Calculated properties

Compound & Space group & Functional & Result \\
\hline
Sc2Fe2RuAl & Cmcm & r²SCAN & unit-cell volume 379.2 Å³; number of formula units Z 4 \\
Na₃Ba₃AsSb₂ & P6̄2m, No. 189 & MS1 & unit-cell volume (9 atoms) 307.1 Å³; volume per atom 34.12 Å³ \\
cubic barium dichloride & Fm3̄m, No. 225 & PET-MAD-S 1.6 (machine-learned potential) & unit-cell volume 395.4 Å³; number of atoms in the cell 12 \\
Cu₂TiP₂ & P3̄m1, No. 164 & WC & unit-cell volume 70.66 Å³; number of atoms in the cell 5 \\